Computed values

YRbO2 (space group R-3m) / LDA / unit cell volume (hexagonal axes, Z = 3): 221.6 Å³
In6P4SbAs (space group C222, #21) / r²SCAN / unit cell volume: 663.2 Å³ / number of formula units Z: 2 / volume per atom: 27.63 Å³